Computed values

Q: What does r2SCAN give for Ba3Ga4Al4 [Immm, no. 71]?
A: The nearest neighbours (Ga–Al) is 2.57 Å and the nearest neighbours (Ba–Al) is 3.48 Å.

Q: What does HSE06 give for BaGeTeO6 [P-6c2]?
A: The calculated band gap is 4.95 eV.

Task: estimate the r2SCAN result for Mg2Cd3ZnO6 [C2/m, no. 12].
Answer: density 6.76 g/cm³, energy above competing phases 70 meV/atom and cohesive energy 3.91 eV/atom

Q: What does r²SCAN+rVV10, from the Fermi surface give for Zn3In [P63/mmc, no. 194]?
A: The mean plasma frequency is 9.59 eV.

Q: What does r²SCAN+rVV10 give for a (10-1) slab of ScHf3S6 [C2/m, no. 12]?
A: The work function is 3.94 eV.

Q: What does r²SCAN+rVV10 give for ZnGeSe2 [P3m1, no. 156]?
A: The hole mass (in the ab plane) is 0.60 m_e and the hole mass (along c) is 0.66 m_e.

Q: What does r²SCAN+DMFT at 600 K with a fixed double counting give for ReMnIr6 [P4/mmm, no. 123]?
A: The magnetic ions' share of the states at the poorer edge of the gap by DMFT, taken as 0 if there is no gap or a wide band sets it is 0.00 % and the mean lasting moment of the Mn atoms by DMFT is 3.09 μB.

Task: estimate the HSE06+SOC result for LaCoAl4 [Pmma, no. 51].
Answer: undoped Seebeck coefficient (c, 300 K) -2 μV/K, undoped Seebeck coefficient (c, 600 K) -4 μV/K and undoped Seebeck coefficient (c, 900 K) -1 μV/K

Q: What does PBEsol give for Ag3VSe4 [P-43m] (remark: doubtful)?
A: The mean electronic relative permittivity is 7.113, the mean lattice thermal conductivity at 300 K is 2.131 W/(m K), the mean lattice thermal conductivity at 300 K with a single isotope of each element is 2.139 W/(m K) and the long-wavelength refractive index (mean over directions) is 2.667.

Q: What does PBEsol give for MgSbTe2Br [C2/m]?
A: The bulk modulus is 26 GPa.

Task: estimate the r2SCAN result for antiperovskite Sm3TlC (remark: 4f levels left out).
Answer: calculated band gap with spin-orbit coupling 0.00 eV

Q: What does HSE06+D3 give for W4(N2H)(N3)23 [P1, no. 1]?
A: The calculated band gap is 1.77 eV.

Q: What does HSE06+SOC give for TaO2 [I41/a, no. 88]?
A: The undoped Seebeck coefficient (600 K) is -704 μV/K and the undoped Seebeck coefficient (900 K) is -518 μV/K.

Task: estimate the r²SCAN+rVV10 result for MgPtTe2 [Immm, no. 71].
Answer: elastic constant (C44) 13.1 GPa, elastic constant (C55) 27.4 GPa and elastic constant (C66) 8.0 GPa

Task: estimate the r2SCAN result for Ta2VSiC4 [P3m1, no. 156].
Answer: density of states within about 0.2 eV of the Fermi level 0.514 states/eV per atom

Q: What does r²SCAN+D3(BJ) give for Th3Te3H3IBr2 [Cm, no. 8] (lattice parameters set to Th3Se3H3IBr2 values) (remark: without LO-TO splitting)?
A: The highest zone-center phonon frequency is 1100 cm-1.